First-principles data

According to DFT-r2SCAN, As<sub>2</sub>GaNi<sub>5</sub> [#71] has a closest Ni–As contact distance of 2.31 Å and a closest Ni–Ga contact distance of 2.51 Å.